Computed values

According to r²SCAN with HSE06 band edges, P on the Sn site in rutile SnO₂ (Δμ at the growth limit of lowest defect ΔH_f) (remark: further charges may be stable) has a formation energy with Fermi level at valence band top (charge +1) of 0.35 eV and a formation energy with Fermi level at valence band top (charge 0) of 3.16 eV.
At the r2SCAN meta-GGA level, B1 C1 Cu1 Y1 (#129) shows a nearest neighbours (B–C) of 1.45 Å, a nearest neighbours (Cu–B) of 2.24 Å and a nearest neighbours (Y–C) of 2.42 Å.
At the r2SCAN meta-GGA level, Co2RhIr (I-4m2) shows a resistivity times mean free path along worst axis of 7.54 ×10⁻¹⁶ Ω m² and a spin polarisation of current of -22 %.
At the r²SCAN+rVV10 shifted to the HSE06 gap level, Cu1 Fr1 Pa1 Se3 (#63) shows a calculated onset above band gap of 0.05 eV, an onset of direct absorption at 10 per μm of 3.88 eV, a direct absorption at 589 nm of 0.00 per μm and an efficiency of an ideal solar cell 0.5 μm thick by direct absorption of 13.5 %.
According to r²SCAN+rVV10, I-42d CdSiAs2(101) on R-3m LiRhO2(10-14) has a work of separation of 0.82 J/m², a shortest distance across of 2.20 Å and an interface dipole of 0.24 eV.
According to r2SCAN meta-GGA, the (0001) surface plane of As2 Au2 Tb1 Tl1 (#194) has a work function of 3.53 eV.
According to DFT-LDA, Co4 Ir3 Ru1 (#47) has a net moment of 0.39 μB per atom.
According to r2SCAN meta-GGA, Mn1 W3 (#223) has a Curie Weiss temperature of -1050 K.
According to r²SCAN + SOC, MnNi2Pd9 (P4/mmm) has a magnetic anisotropy constant of -0.28 MJ/m³, a magnetic anisotropy energy of -0.10 meV per magnetic atom and a spin magnetisation of 0.61 T.
At the r2SCAN meta-GGA level, HfAg4 (I4/m) shows a states at Fermi level with spin-orbit coupling of 0.22 per eV per atom.
According to r²SCAN+rVV10, Cs2 H12 N6 Sn1 (#147) has a mean Bader charge (Cs) of 0.85 e, a mean Bader charge (Sn) of 2.29 e, a mean Bader charge (N) of -1.30 e and a mean Bader charge (H) of 0.32 e.
At the r²SCAN+rVV10 level, the cubic InP(100)/chalcopyrite MgGeAs₂(001) heterojunction (remark: not checked against measurements) shows a valence offset (film less substrate) of -0.19 eV and a conduction offset (film less substrate) of -0.35 eV.